First-principles data

| formula | space group | functional | remark | magnetic moment per formula unit [μB] |
|---|---|---|---|---|
| C16H28CuN2O2 | C2/c | vdW-DF | another spin order may be lower | 1.00 |